DFT results

We ran r2SCAN on recoil-free γ-ray resonance absorption by tin-119 in Sr3Pt2Sn7 (space group No. 65) and found that its mean IS (vs. CaSnO3 or SnO2) is 2.20 mm/s.

When recoil-free γ-ray resonance absorption by tin-119 in Pd5Sn7 (space group No. 5) is calculated with r2SCAN, the mean IS (vs. CaSnO3 or SnO2) is 2.13 mm/s.